{"compound": "iron(III) niobate", "space_group": "C2/m, No. 12", "method": "r2SCAN+U", "theoretical specific capacity for lithium insertion [mAh/g]": 122, "average lithium insertion voltage [V]": 2.24}